Within DFT-r2SCAN, monoclinic Ga5Zn3Ca4 in Pm is found to have an E_f of -0.52 eV atom⁻¹.

orthorhombic ThBa3Se7 in Imm2 was studied in r²SCANh, where its E_f equals -1.97 eV atom⁻¹.

tetragonal Y16Si48N in P4mm (spin polarization neglected) was studied in DFT-r2SCAN, where its E_f equals -0.30 eV atom⁻¹.

Within DFT-r2SCAN, hexagonal PtRhTi2Si2 in P-6m2 is found to have an E_f of -0.90 eV atom⁻¹.

Within rev-vdW-DF2, orthorhombic Fe3C2 in Cmcm (remark: doubtful: it includes the strain energy of another functional's geometry) is found to have an E_f of 0.11 eV atom⁻¹.

rhombohedral WNbTa2C3 in R3m was studied in DFT-HSE06 (remark: doubtful: it includes the strain energy of another functional's geometry), where its E_f equals -0.51 eV atom⁻¹.

Within DFT-r2SCAN, monoclinic Na3TlP2O8 in C2/m is found to have an E_f of -2.17 eV atom⁻¹.

orthorhombic CrMo4W4 in Fmmm was studied in DFT-HSE06 (remark: doubtful: it includes the strain energy of another functional's geometry), where its E_f equals 0.16 eV atom⁻¹.